Simulation summary

At the DFT-r2SCAN level, tetragonal ZrCo2Ga5 in I4/mmm shows an enthalpy of formation of -0.35 eV/atom.

According to r2SCAN+rVV10, cubic Fr2NaEuI6 in Fm-3m has a NN Na–I separation of 3.05 Å, a NN Eu–I separation of 3.07 Å and a NN Fr–I separation of 4.33 Å.

At the DFT-r2SCAN level, tetragonal MnNi2Cu in P4/mmm shows a real part ε1 of the complex permittivity for 633 nm light of -7.0 and an imaginary permittivity ε″ at 633 nm of 31.

At the r2SCAN+rVV10 and r2SCAN level, monoclinic CaGeSe2 in Pm (remark: signs depend on the cell's orientation) shows a piezoelectric charge coefficient d11 of -12.3 pC/N, a piezoelectric charge coefficient d12 of 7.7 pC/N, a piezoelectric charge coefficient d13 of -2.4 pC/N, a piezoelectric charge coefficient d15 of -7.3 pC/N, a piezoelectric charge coefficient d24 of 33.5 pC/N and a piezoelectric charge coefficient d26 of -39.9 pC/N.

At the rev-vdW-DF2 level, LiSnBr3 in P21/m shows a V/N of 31.1 Å^3/atom.

According to DFT-r2SCAN, tetragonal SrAg2GaAl in P4/nmm has a principal EFG component Vzz at the Sr site of 1.46 ×10²¹ V/m², a Sr-site field-gradient asymmetry parameter of 0.00, a magnitude of CQ(Sr) of 10.8 MHz, a maximum strontium nuclear quadrupole resonance (NQR) frequency of 1.79 MHz, a principal EFG component Vzz at the Ga site of -4.48 ×10²¹ V/m² and a Ga-site field-gradient asymmetry parameter of 0.00.

At the DFT-r2SCAN level, the interface between Ti and a-ZrO2 (remark: a learned potential made the glass) shows an electrode work function (WF) after interface cleavage of 3.740 eV and an ideal work of separation with unrelaxed surfaces of 4.972 J/m^2.

According to GFN1-xTB (tight binding), trigonal ordered In0.75Al0.25P0.75As0.25 in P3m1 (-2.25% biaxial strain in the (0001) plane, other dimensions held) has a strain energy Es of 12.18 meV/atom and an average in-plane normal stress (+ tensile, − compressive) of -3.578 GPa.

According to r2SCAN+rVV10, the rhombohedral ordered Cd0.5Zn0.5Se(11-20) surface in R3m (CdZnSe2 termination above CdZnSe2, from the bulk band edges) has a CBM depth below vacuum of 4.60 eV.

At the DFT-r2SCAN level, the trigonal Mg2PdAu5Zn2Al2(11-20) surface in P-3m1 shows a specific surface energy of 0.88 J/m^2.

According to r2SCAN+rVV10 shifted to the HSE06 gap, Cs3RbW2S8 in P-3m1 has a n(E ⊥ c) at 589 nm of 2.25 and a refractive index nc at 589 nm of 2.29.

According to DFT-r2SCAN, Ba2Zn3Ga5 in Ibam has a Ba 5d PDOS at EF (states/eV/Ba atom) of 0.46, a Zn 3d PDOS at EF (states/eV/Zn atom) of 0.013, a Ga 4s PDOS at EF (states/eV/Ga atom) of 0.040 and a Ga 4p PDOS at EF (states/eV/Ga atom) of 0.40.

At the r2SCAN+rVV10 on a learned potential's paths level, Al migration by the vacancy mechanism in GaAlSb2 in P-4m2 (charge: 3, path: the easiest that leads in all three directions) shows a 3D migration barrier via the mobile ion's own sites only of 2.83 eV.

At the r2SCAN+rVV10 level, orthorhombic K2SrCdSb2 in Pmc2_1 shows a modulus of rigidity of 16 GPa and an elastic modulus (E) of 41 GPa.

According to DFT-r2SCAN, Ti2In in Cmcm has a net spin moment of 0.00 μB/atom.

According to PBEsol+SOC, cubic VW in Pm-3m has a V/N of 14.1 Å^3/atom.

According to DFT-r2SCAN, tetragonal SrPt2Zn2 in I4/mmm has an ωp of 4.19 eV, an RMS Fermi velocity of 6.93 ×10⁵ m/s, a λ × ρ0 of 21.4 ×10⁻¹⁶ Ω m², a lowest plasma frequency ωp of 2.16 eV, a maximum Drude plasma frequency of 4.90 eV and an electrical resistivity times electron mean free path (ρ·λ) for transport along the best axis of 15.9 ×10⁻¹⁶ Ω m².

At the DFT-r2SCAN level, tetragonal CeGdZn2As2O2 in P4mm shows an E_above_hull of 3 meV/atom, a cohesive energy of 4.81 eV/atom and a mass density of 7.01 g/cc.

At the HSE06+D3(BJ) level, monoclinic Pd3TeS5 in Cm shows a V/N of 18.0 Å^3/atom.

According to SevenNet-l3i5+D3(BJ) (machine-learned potential), trigonal TiP2O6F2 in P-3m1 (+1.5% biaxial strain in the (0001) plane) has a wavenumber of the lowest-lying optical phonon at the Brillouin zone centre (negative if imaginary) of 46.98 cm⁻¹.

At the r2SCAN with HSE06 band edges level, Al substituting for Zn in monoclinic ordered Mg0.25Zn0.75O in Cm (site 2a at 0.75 0 0.41) (remark: further charges may be stable) shows an E(0/1+) - E_VBM of 3.02 eV and a donor ionization energy (0/1+) of 0.05 eV.

At the r2SCAN with HSE06 band edges level, an O self-interstitial in rhombohedral barium orthophosphate in R-3m shows an E(2-/1-) - E_VBM of 3.87 eV and an E_CBM - E(2-/1-) of 3.13 eV.

At the DD-RSH-CAM level, antisite Cu on the Ti sublattice in triclinic CuTiPSe5 in P-1 (site 2i at 0.23 0.5 0.5) (remark: further charges may be stable) shows an E(2-/1-) - E_VBM of 0.48 eV and an E_CBM - E(2-/1-) of 0.67 eV.

According to DFT-r2SCAN, Cu4GaAl in C2/m has an unscreened free-electron (Drude) plasma energy of 8.12 eV, a minimum principal-axis bare plasma energy ħω_p,min of 7.31 eV, a lowest plasmon frequency of 15.80 eV, a LSPR quality factor −ε′/ε″ (λ = 633 nm) of 0.77, a solar absorptivity of the opaque material of 25 % and a T_vis of a 10 nm film of 27 %.